First-principles data

rhombohedral Ba2STe (R3m, rhombohedral) by PBEsol => volume of the unit cell (hexagonal axes) 440.3 Å³, number of formula units Z 3